Compound  Symmetry  System  Functional  Result  experiment
SnNbS2  P63/mmc  -  r2SCAN  crystal density 5.41 g cm⁻³; decomposition energy (negative if stable) 0 meV/atom; atomization energy per atom 4.89 eV atom⁻¹; density of states at the Fermi level 0.28 per eV per atom  density 5.51 g/cm³ (X-ray density, X-ray powder diffraction)
Ba2ZrS6  P4_2/nmc  -  r2SCAN+rVV10  crystal density 4.23 g cm⁻³; decomposition energy (negative if stable) 43 meV/atom; atomization energy per atom 4.96 eV atom⁻¹  -
ScHBrCl  P63mc  -  r2SCAN+rVV10  crystal density 3.72 g cm⁻³; decomposition energy (negative if stable) 4 meV/atom; atomization energy per atom 4.05 eV atom⁻¹  -
tin(II) fluoride  Pbcn  -  r2SCAN+rVV10  crystal density 5.28 g cm⁻³; atomization energy per atom 4.19 eV atom⁻¹  SnF2 (C2/c): cohesive energy 3.81 eV per atom (heats of formation); SnF2 (monoclinic, C2/c): density 4.85 g/cm³
Cs2C2O4(CO3)  P2_1  -  r2SCAN  crystal density 3.02 g cm⁻³; decomposition energy (negative if stable) 50 meV/atom; atomization energy per atom 5.25 eV atom⁻¹  -
cubic perovskite BaVO3  -  -  r2SCAN+U  crystal density 6.42 g cm⁻³; decomposition energy (negative if stable) 88 meV/atom; density of states at the Fermi level 0.30 per eV per atom  -
Li2Ca5Ag  I4/mcm  -  PBE  crystal density 2.06 g cm⁻³; decomposition energy (negative if stable) 45 meV/atom; atomization energy per atom 1.97 eV atom⁻¹; density of states at the Fermi level 0.88 per eV per atom  -
Cs2UO2I4  C2/m  -  r2SCAN  crystal density 4.35 g cm⁻³; decomposition energy (negative if stable) 21 meV/atom; atomization energy per atom 3.99 eV atom⁻¹  -
langasite-type STGS  -  -  r2SCAN  crystal density 5.11 g cm⁻³; decomposition energy (negative if stable) -19 meV/atom; atomization energy per atom 6.01 eV atom⁻¹  density 5.12 g/cm³ (langasite type, single crystal, 298 K)
Pb3S2I2  C2/m  -  rev-vdW-DF2  crystal density 6.89 g cm⁻³; decomposition energy (negative if stable) 9 meV/atom  -
KSiBO4  P31c  -  PBEsol  crystal density 2.89 g cm⁻³  -
PbOsO3  P-1  -  r2SCAN  crystal density 8.86 g cm⁻³; atomization energy per atom 4.97 eV atom⁻¹  -
In2AlHTe3S  Cm  -  r2SCAN  crystal density 4.27 g cm⁻³; atomization energy per atom 3.02 eV atom⁻¹  -
Na3ErCl6  Pca2_1  -  r2SCAN+rVV10  crystal density 3.01 g cm⁻³; decomposition energy (negative if stable) 7 meV/atom  -
TiAuIn  P6_3/mmc  spin polarisation off  r2SCAN  crystal density 10.80 g cm⁻³; atomization energy per atom 3.81 eV atom⁻¹; density of states at the Fermi level 0.964 per eV per atom  -
KCrOCl4  I4  -  r2SCAN+U  crystal density 2.14 g cm⁻³  -